Computed values

crystal & space group & functional & volume [Å³ per atom] \\
\hline
ordered LiBr₀.₇₅Cl₀.₂₅ & Pm3̄m, No. 221 & PET-OMAD-S (machine-learned potential) & 19.0 \\
gamma titanium aluminide & - & PBE & 16.2 \\